| crystal | space group | case | theory | remark | result |
|---|---|---|---|---|---|
| CaYB2S6 | R-3 | at 0.5 GPa | r2SCAN meta-GGA | - | lattice constant a 6.150 Å; lattice constant c 20.68 Å; density 2.522 g/cm³; mean distance to the nearest neighbour 2.001 Å; shortest distance from Ca to its first shell of neighbours 2.826 Å; longest distance from Ca to its first shell of neighbours 2.826 Å |
| triclinic CaPuO2(SeO3)2 | P-1 | - | r2SCAN meta-GGA | - | sizes of spin moments (with spin-orbit coupling, Pu) 1.52 μB; net spin moment (with spin-orbit coupling) 1.87 μB per formula unit |
| cubic indium digermanate | Fd-3m | V(In), in the growth that favours it most | r2SCAN with HSE06 band edges | - | formation energy with Fermi level at valence band top (charge +3) 2.99 eV; formation energy with Fermi level at valence band top (charge +2) 3.29 eV; formation energy with Fermi level at valence band top (charge 0) 5.68 eV; formation energy with Fermi level at valence band top (charge -2) 7.78 eV; formation energy with Fermi level at valence band top (charge -3) 9.27 eV |
| rhombohedral ordered Sn0.75Ge0.25Te | R3m | CB electrons | HSE06+SOC | - | highest power factor over relaxation time (with a coefficient of at least 100 microvolt per K, 300 K) 3.1 ×10¹⁰ W/(m K² s); highest power factor over relaxation time (with a coefficient of at least 100 microvolt per K, 600 K) 29 ×10¹⁰ W/(m K² s) |
| tetragonal LaNiRuSi2 | I-4m2 | - | DFT (PBEsol) | - | elastic constant C33 162.0 GPa; elastic constant C44 100.9 GPa; Drude plasma energy (mean over directions) 3.993 eV; Drude plasma energy (in the basal plane) 3.408 eV; Drude plasma energy (along c) 4.961 eV; resistivity times mean free path, ρλ (mean over directions) 14.95 10⁻¹⁶ Ω m² |
| orthorhombic SrLaGe2 | Pmc2_1 | - | r2SCAN meta-GGA | metallic, and in good metals electrons carry most of the heat | bulk over shear modulus 1.43; longitudinal sound speed 4.27 km/s; transverse sound speed 2.57 km/s; mean sound speed 2.84 km/s; Debye temperature 280 K; minimum lattice thermal conductivity 0.57 W/(m K) |
| orthorhombic silver metagermanate | P2_12_12_1 | - | r2SCAN meta-GGA | - | density 6.49 g/cm³; energy above competing phases 18 meV/atom; cohesive energy 3.97 eV/atom |
| Ca3LaV4O12 | Pm | - | r2SCAN+U | - | plasma frequency 1.74 eV; rms Fermi velocity 3.94 ×10⁵ m/s; resistivity times mean free path 63.6 ×10⁻¹⁶ Ω m²; lowest plasma frequency 0.03 eV; highest plasma frequency 2.19 eV; resistivity times mean free path along best axis 40.2 ×10⁻¹⁶ Ω m² |
| rhombohedral In6WO12 | R-3 | -1.5% biaxial strain in the (0001) plane | PET-OMAD-S+D3(BJ) (machine-learned potential) | - | energy relative to the unstrained cell 4.660 meV/atom; mean in-plane stress, positive in tension -4.191 GPa |
| trigonal Cs3RbMg2Cl8 | P-3m1 | - | r2SCAN+SOC | - | valence spin splitting 0.00 meV; valence spin splitting coefficient α 0.00 eV Å; conduction spin splitting 0.00 meV; conduction spin splitting coefficient α 0.00 eV Å |
| Ca3Mg2Cu2P4 | P-3m1 | at 600 K | r2SCAN meta-GGA | - | lattice thermal conductivity 2.7 W/(m K); isotopically pure lattice thermal conductivity 2.7 W/(m K); lattice thermal conductivity in 100 nm grains 2.2 W/(m K); lattice thermal diffusivity 1.3 mm²/s; isochoric heat capacity 2.05 MJ/(m³ K); heat capacity weighted anharmonic linewidth percent of frequency 3.0 |
| tetragonal YNiRhSi2 | I-4m2 | - | r2SCAN meta-GGA | - | field gradient Vzz (Rh) -3.59 ×10²¹ V/m²; field gradient's asymmetry (Rh) 0.02; field gradient Vzz (Si) -1.37 ×10²¹ V/m²; field gradient's asymmetry (Si) 0.95 |
| Ba5SnBr4 | I4/m | - | r2SCAN meta-GGA | - | density 4.79 g/cm³; energy above competing phases 28 meV/atom; cohesive energy 3.61 eV/atom; states at Fermi level 0.45 per eV per atom |
| tetragonal Ag2HgSnS4 | I-42m | holes | HSE06+SOC | - | highest power factor over relaxation time (300 K) 14 ×10¹⁰ W/(m K² s); highest power factor over relaxation time (600 K) 43 ×10¹⁰ W/(m K² s); highest power factor over relaxation time (900 K) 69 ×10¹⁰ W/(m K² s) |
| trigonal Pt2ZrO6 | P-31m | - | r2SCAN meta-GGA | - | bulk modulus 223 GPa |
| Hf5Ge3 on 6H-SiC(000-1) | - | - | r2SCAN meta-GGA | - | interface energy 1.50 J/m² |
| GdY2SbO7 | Cmcm | - | r2SCAN shifted to the HSE06 gap | - | onset of direct absorption at 1 per μm 5.27 eV; calculated onset above band gap 0.39 eV; onset of direct absorption at 10 per μm 5.84 eV; direct absorption at 589 nm 0.00 per μm; efficiency of an ideal solar cell 0.5 μm thick by direct absorption 0.0 % |
| monoclinic NaWO2(PO4) | P2_1/c | - | r2SCAN meta-GGA | - | energy of formation -2.38 eV per atom |
| monoclinic CuHgInTe3 | Cm | Sb(Te) | a hydrogen-like model (on r2SCAN+rVV10's band mass) | a hydrogen-like estimate | defect's deepest level, from the nearer band edge 0.02 eV; dopant acceptor level above the valence-band top 0.02 eV |
| monoclinic La8PtSn2 | C2/m | - | r2SCAN meta-GGA | - | elastic constant (C44) 22.1 GPa; elastic constant (C55) 11.3 GPa; elastic constant (C66) 22.9 GPa; elastic constant (C15) -4.0 GPa; elastic constant (C25) 3.9 GPa; elastic constant (C35) -7.3 GPa |
| In0.1875Al0.25Ga0.5625As/In0.5625Al0.125Ga0.3125P heterojunction, pseudomorphic on GaAs(001) | - | - | HSE06+SOC | - | electron barrier from the first layer into the second 0.116 eV; hole barrier from the first layer into the second 0.455 eV; calculated first layer's gap 1.429 eV; calculated second layer's gap 2.000 eV |
| monoclinic FrAg2AuS2 | C2/m | - | r2SCAN+SOC | - | valence spin splitting 0.00 meV; valence spin splitting coefficient α 0.00 eV Å; conduction spin splitting 0.00 meV; conduction spin splitting coefficient α 0.00 eV Å |
| tetragonal Sc2Pd2In | P4/mbm | - | r2SCAN meta-GGA | - | plasma frequency 3.42 eV; rms Fermi velocity 4.51 ×10⁵ m/s; resistivity times mean free path 20.5 ×10⁻¹⁶ Ω m²; lowest plasma frequency 2.71 eV; highest plasma frequency 4.53 eV; resistivity times mean free path along best axis 13.3 ×10⁻¹⁶ Ω m² |
| orthorhombic Bi3SbS6 | Cmc2_1 | - | HSE06 hybrid DFT | - | calculated band gap 1.66 eV |
| hexagonal PrAuIn | P-62m | - | r2SCAN meta-GGA | - | absorption of a small sphere in water (400 to 700 nm) 13 μm²/μm³; absorption of a small sphere in water (700 to 1350 nm) 4.4 μm²/μm³ |
| hexagonal Zr3Co3Ge2P | P-62m | - | r2SCAN meta-GGA | - | energy of formation -0.78 eV per atom |
| Sr2Co5B4 | Fmmm | - | r2SCAN meta-GGA | - | net moment 0.04 μB per atom |
| orthorhombic MgScAlO4 | Imma | - | HSE06 hybrid DFT | - | calculated least direct gap 5.58 eV; calculated band gap with spin-orbit coupling 5.58 eV |
| monoclinic dicalcium aluminosilicate | P2_1 | - | r2SCAN meta-GGA | signs depend on the cell's orientation | Pockels coefficient (r43) 0.42 pm/V; Pockels coefficient (r52) -0.30 pm/V; Pockels coefficient (r12) -0.22 pm/V; Pockels coefficient (r32) -0.21 pm/V; Pockels coefficient (r63) -0.20 pm/V; Pockels coefficient (r41) -0.18 pm/V |
| monoclinic Pt2BiSbAs2 | P2_1 | - | SevenNet-l3i5 (machine-learned potential) | - | bulk modulus 103 GPa |
| tetragonal YAg2Ga2 | I4/mmm | - | r2SCAN meta-GGA | - | lowest optical phonon at the zone centre (negative if imaginary) 71.06 cm⁻¹ |
| stibnite diantimony trisulfide | - | CB electrons | HSE06+SOC | - | Seebeck coefficient at 600 K (doping 1e+18 per cm³) -601 μV/K; Seebeck coefficient at 600 K (doping 1e+19 per cm³) -403 μV/K; Seebeck coefficient at 600 K (doping 1e+20 per cm³) -208 μV/K; Seebeck coefficient at 600 K (doping 1e+21 per cm³) -43 μV/K |